DFT results

Crystal  Symmetry  Method  Spin Hall conductivity in HSE06 [ħ/e S/cm]  Spin Hall conductivity in HSE06 with the spin along its own flow [ħ/e S/cm]
BiPtSb  No. 198  HSE06, intrinsic part, bands filled at 300 K  120  29